Computed values

Task: estimate the PET-OMat-S (machine-learned potential) result for rock-salt TaC (space group Fm-3m).
Answer: unit cell volume 89.77 Å³ and number of formula units Z 4

Task: estimate the r2SCAN+D3(BJ) result for ordered Hf₀.₅Zr₀.₅S₂ (space group P2/m, #10).
Answer: volume of the unit cell 273.6 Å³, number of atoms in the cell 12 and volume per atom 22.80 Å³

Q: What does PBEsol+D3(BJ) give for BPS4 (space group I222) (remark: doubtful: it relaxed to a cell whose proportions differ from the given one's by over 8%)?
A: The conventional cell volume (Z = 2) is 232.3 Å³.

Q: What does r²SCAN give for Mg₂PtAuSb₂ (space group P-4m2, #115)?
A: The volume of the conventional unit cell is 129.5 Å³ and the number of atoms in the cell is 6.

Task: estimate the MACE-MPA-0+D3(BJ) (machine-learned potential) result for LaGaO₃ (space group Imma, #74).
Answer: unit cell volume 238.1 Å³, number of atoms in the cell 20 and volume per atom 11.90 Å³

Task: estimate the r²SCAN result for CaCoPH (space group P4/nmm, #129).
Answer: unit cell volume 111.4 Å³, number of atoms in the cell 8 and volume per atom 13.92 Å³

Q: What does r2SCANh give for Mg3MoO6 (space group R3)?
A: The unit cell volume (hexagonal axes, 30 atoms) is 311.4 Å³.

Task: estimate the MACE-MPA-0 (machine-learned potential) result for SrTlO₃ (space group Pm-3m, #221).
Answer: cell volume V (Z = 1) 79.47 Å³

Q: What does PBE give for FeSi-type RuSi (space group P213)?
A: The unit cell volume (8 atoms) is 106.7 Å³.

Q: What does PBE give for Sr₂ZnP₂ (space group Ibam, #72)?
A: The cell volume (20 atoms) is 508.2 Å³.

Q: What does r2SCAN+D3(BJ) give for Cu₂VSeO₃ (space group Cm, #8)?
A: The cell volume (Z = 2) is 200.8 Å³.

Task: estimate the rVV10 result for ordered WSe₁.₂Te₀.₈ (space group P-3m1, #164).
Answer: cell volume V 352.6 Å³ and number of atoms in the cell 15